1. rhombohedral Al7Ag2LaCa2(0001) slab (space group R-3m, #166), terminated by a half-occupied layer of Al over Ca: r²SCAN WF 2.94 eV
2. Suzuki-type CoLi6Cl8: r2SCAN+U Curie–Weiss temperature -7.7 K
3. BaAu5 (space group P6/mmm), (10-10) surface, 16.0 Å film: rev-vdW-DF2 WF 4.75 eV
4. SrPd4P2 (space group P42/mnm): r²SCAN TCR at 300 K 0.36 % per K, electrical resistivity at 77 K 9.0 μΩ·cm, 300 K resistivity of a 8 nm line along the most conductive of the three axes 45 μΩ·cm, 300 K current-weighted mean free path of conduction electrons 3.9 nm, τ_Drude (300 K) 7.6 fs, electronic heat conductivity λ_e at 300 K by the Wiedemann–Franz–Lorenz law 15 W m-1 K-1
5. CaMg3In2 (space group C2/m): r²SCAN volume 25.1 Å³ per atom
6. monoclinic InZnAu4 (space group P2_1/m, #11): r²SCAN average interband dielectric loss factor ε″ over the 800–2500 nm band 41
7. a-(SiO2)0.81(BaO)0.19: r2SCAN+rVV10 (remark: a learned potential made the glass) density 2.976 g/cm^3, elastic modulus (E) 60.081 GPa, mean cation coordination number 4.619, average bond length 1.986 Å, formation energy -3.051 eV per atom
8. orthorhombic AlMgSc3 (space group Cmcm, #63): r²SCAN elastic constant C11 135 GPa, elastic constant C12 55.3 GPa, elastic constant C13 6.2 GPa, elastic constant C22 76.0 GPa, elastic constant C23 55.5 GPa, elastic constant C33 135 GPa
9. monoclinic ordered BiSe1.5S0.5 (space group Cm, #8): HSE06+D3 (remark: doubtful: the result may have an error that comes from the set-up or the analysis) d_avg (Bi site to first-shell neighbours) 2.811 Å
10. Si3Ge(110) [diamond structure (100)] on top of germanium(100), fit 2: r2SCAN+rVV10 with dielectric-dependent hybrid r2SCAN band edges (remark: not checked against measurements) valence band step from Ge to Si3Ge -0.60 eV, conduction band step from Ge to Si3Ge -0.41 eV
11. TiTeSe4 (space group C2/m), on the lattice of ZrTeSe4: rVV10 lowest ω_opt(Γ) (< 0 if imaginary) -92.79 1/cm
12. ε-Tm2S3, positive charge carriers (holes): HSE S at carrier concentration 1e+18 cm⁻³ and T = 300 K 541 μV K⁻¹, S at carrier concentration 1e+19 cm⁻³ and T = 300 K 351 μV K⁻¹, S at carrier concentration 1e+20 cm⁻³ and T = 300 K 196 μV K⁻¹, S at carrier concentration 1e+21 cm⁻³ and T = 300 K 75 μV K⁻¹
13. cubic VSrF6 (space group Fm-3m, #225): r²SCAN (remark: doubtful: the run may have ended in a false, metastable or unconverged electronic or spin state) density of electronic states g(E) within roughly 0.2 eV on either side of the Fermi level 1.000 states/eV per atom
14. Ti3Ru4Zn (space group R-3m), (10-11) surface, ending in half a plane of Zn over Ru: r²SCAN surface energy σ 2.64 J/m^2
15. monoclinic Sn2CaK2S4 (space group C2/m, #12), under biaxial strain of +3.6% in the (100) plane, other dimensions fixed: r2SCAN0+SOC calculated E_g 2.32 eV
16. CuAuSn (space group R-3m): HSE volume 19.3 Å³ per atom
17. monoclinic ordered Rb0.5Cs0.25K0.25AgS (space group C2/m, #12): r²SCAN lowest ω_opt(Γ) (< 0 if imaginary) 46.32 1/cm
18. MgHgZn2S4 (space group I-42m): r²SCAN volume 21.8 Å³ per atom
19. hexagonal Sb3NS3 (space group P6_3/m, #176): r2SCAN+rVV10 energy above the hull (EAH) 103 meV per atom, cohesion energy 3.33 eV per atom, density 4.53 g/cm^3, ΔE_f with SOC -0.121 eV per atom
20. Mn3Cr3O8 (space group C2/m): r2SCAN+U spin splitting between the valence band edges 0.33 eV, opposite-spin conduction band edge above the CBM 1.31 eV
21. monoclinic Pd3NiSe8 (space group C2/m, #12): r2SCAN+rVV10 (remark: metallic, and in good metals electrons carry most of the heat) Pugh's ductility index (B/G) 2.28, longitudinal sound velocity 3.72 km/s, shear wave velocity 1.96 km/s, mean acoustic wave velocity 2.19 km/s, Debye temperature 242 K, minimum phonon thermal conductivity 0.59 W m-1 K-1
22. Sr5Ge2N6 (space group C2/c): TASK calculated difference between the minimum direct gap and the fundamental gap with the TASK functional 0.11 eV
23. orthorhombic CuPd2B(021) slab (space group Cmcm, #63): r²SCAN WF 4.58 eV
24. BaSr2Lu4O9 (space group R32): BEEF-vdW effective mass of electrons 0.46 mₑ
25. PbZnSeTe, sheet, two layers, turned 180°, Se over Te: HSE06+D3 calculated E_g 1.55 eV
26. PbZrO4 (space group I41md): r²SCAN energy above the hull (EAH) 67 meV per atom, cohesion energy 5.60 eV per atom, density 7.45 g/cm^3, ΔE_f with SOC -2.243 eV per atom
27. trigonal MoNa3Cl6 (space group P-31c, #163): r2SCAN with spin–orbit coupling magnetocrystalline anisotropy energy per unit volume -0.077 MJ/m³, E_MAE -0.12 meV per magnetic atom, μ₀M_spin 0.14 T
28. tetragonal Ga4Zn3PdY2 (space group P-4m2, #115): r²SCAN resistivity–mean free path product along the worst axis 15.4 ×10⁻¹⁶ Ω m²
29. monoclinic BaTeF6 (space group P2_1/c, #14): r²SCAN closest Te–F contact distance 1.90 Å, closest Ba–F contact distance 2.61 Å
30. Y4AuCu2Zn (space group R-3m): GGA-PBEsol volume 21.2 Å³ per atom
31. monoclinic Na6AtBr5 (space group C2/m, #12): r2SCAN+rVV10 energy above the hull (EAH) 16 meV per atom, density 3.78 g/cm^3, ΔE_f with SOC -1.671 eV per atom
32. rhombohedral Hf2AsN (space group R3m, #160): r²SCAN average partial charge on hafnium by Bader partitioning 1.72 e, average partial charge on arsenic by Bader partitioning -1.47 e, average partial charge on nitrogen by Bader partitioning -1.98 e